First-principles data

Crystal  Symmetry  Functional  Hydrogenic donor binding energy [meV]  Donor Bohr radius [Å]  Static dielectric constant for point-charge screening
BaGe8In2N14Pb  P3  r²SCAN  1.6  85.5  53.7